Computed values

Nb3WS8 (#160); r2SCAN+rVV10; modulus of rigidity (G): 32.1 GPa; modulus of elasticity: 80.7 GPa; Poisson ratio: 0.26; volumetric mass density: 5.17 g/cm^3; bulk modulus (K): 40.3 GPa; universal elastic anisotropy index: 4.7
BaSrMgAs2 (#8); PBEsol; hole effective mass (harmonic mean over directions): 0.371 mₑ; highest Γ-point phonon frequency of the simulation cell: 270.8 cm-1; ΔE_mix vs. Cmc21 Ba2MgAs2 and Cmc21 Sr2MgAs2: 7.415 meV/atom
a-Ge–P–Te–S (14 at.% Ge, 9 at.% P, 50 at.% Te and 27 at.% S); r2SCAN+rVV10 (remark: a learned potential made the glass); gravimetric density: 4.459 g/cm^3; modulus of elasticity: 17.721 GPa; mean coordination number: 2.423; bond length (mean): 2.488 Å; ΔE_form: -0.023 eV atom⁻¹
iron(II) oxide (#131); HSE06; HSE06-calculated average altermagnetic (AM) splitting of opposite-spin bands: 0.910 eV
LaY2Ag6 (#191); r2SCAN; volume per atom: 23 Å³/atom
Sc6IrSb2 (#189); r2SCAN; CIE 1976 lightness: 67; CIELAB a*: 6; colour coordinate b*: 1; chroma C*: 7
La2PdZn3 (#69); r2SCAN; ⟨V_Bader⟩(La): 23.3 Å3; ⟨V_Bader⟩(Pd): 26.1 Å3; ⟨V_Bader⟩(Zn): 21.0 Å3
BaSeF (C2/m), (110) surface, ending in Ba over F; r2SCAN+rVV10; occupied surface-state energy relative to the VBM: 0.18 eV; mean tensile surface stress (τ11 + τ22)/2: 0.3 N/m
ZrNiRhPt (#47); r2SCAN; d ln M/d ln V: 1.78; bulk modulus (K): 216 GPa
YMn2Al2C (#123), Ge_C defect, 1 in 4; r2SCAN; unit cell dimension a: 4.187 Å; unit-cell edge length c: 5.533 Å; average of the 4 shortest interatomic distances from the doping site: 2.358 Å; volumetric strain based on volume per atom: 12.99 %
MgCdTeSe (Cc); r2SCAN+rVV10 shifted to the HSE06 gap; long-wavelength limit of the optical refractive index n∞: 2.38; optical permittivity ε_opt: 5.66; refractive index n (λ = 589 nm): 2.58; Δn (long-wavelength limit): 0.009; Δn at 589 nm: 0.014; direct absorption onset at α = 1 μm⁻¹: 2.46 eV
BaYPdNiO5 (#99); LDA (remark: doubtful: it includes the strain energy of another functional's geometry); formation energy: -2.2 eV atom⁻¹